Simulation summary

With HSE06 with spin–orbit coupling, we obtain for the junction between AlAs and In0.5625Al0.4375P on a (001) AlP0.6875Sb0.3125 substrate a VBO (AlAs − In0.5625Al0.4375P) of 0.161 eV, a computed Eg(AlAs) of 1.966 eV and a computed Eg(In0.5625Al0.4375P) of 2.191 eV.

Calculations on β-Al0.75In0.25GaO3/β-AlGaO3 on β-AlGaO3(−201) with a dielectric-dependent hybrid with spin–orbit coupling (remark: this method failed a lab check: barrier for holes) yield a VBO (β-Al0.75In0.25GaO3 − β-AlGaO3) of 0.315 eV.

With a dielectric-dependent hybrid with spin–orbit coupling, we obtain for the junction between SrZr0.75Sn0.25O3 and Ba0.5Ca0.5Zr0.25Hf0.75O3 on a (001) Ba0.5Ca0.5Zr0.25Hf0.75O3 substrate a VBO (SrZr0.75Sn0.25O3 − Ba0.5Ca0.5Zr0.25Hf0.75O3) of -0.0334 eV, a computed Eg(SrZr0.75Sn0.25O3) of 6.25 eV and a computed Eg(Ba0.5Ca0.5Zr0.25Hf0.75O3) of 5.90 eV.

With HSE06 with spin–orbit coupling, we obtain for the junction between Al0.125Ga0.875N and Al0.3125Ga0.6875N on a (0001) GaN substrate (remark: this method failed a lab check: barrier for holes) a VBO (Al0.125Ga0.875N − Al0.3125Ga0.6875N) of 0.123 eV.

Calculations on MgS0.1875Se0.8125/InAs0.25P0.75 on InAs0.25P0.75(110) with HSE06 with spin–orbit coupling yield a VBO (MgS0.1875Se0.8125 − InAs0.25P0.75) of -1.559 eV, a computed Eg(MgS0.1875Se0.8125) of 3.517 eV and a computed Eg(InAs0.25P0.75) of 1.082 eV.

Calculations on the junction between KTaO3 and PbSn0.5Ti0.5O3 on a (001) PbSn0.5Ti0.5O3 substrate with a dielectric-dependent hybrid with spin–orbit coupling yield a VBO (KTaO3 − PbSn0.5Ti0.5O3) of -0.862 eV, a computed Eg(KTaO3) of 3.742 eV and a computed Eg(PbSn0.5Ti0.5O3) of 3.298 eV.

Calculations on the junction between Al0.5Ga0.5N and In0.1875Al0.75Ga0.0625N on a (0001) GaN substrate with HSE06 with spin–orbit coupling (remark: this method failed a lab check: barrier for holes) yield a VBO (Al0.5Ga0.5N − In0.1875Al0.75Ga0.0625N) of 0.046 eV.

With a dielectric-dependent hybrid with spin–orbit coupling, we obtain for the junction between PbTiO3 and SrSnO3 on a (001) PrScO3 substrate a VBO (PbTiO3 − SrSnO3) of 1.78 eV, a computed Eg(PbTiO3) of 2.30 eV and a computed Eg(SrSnO3) of 4.33 eV.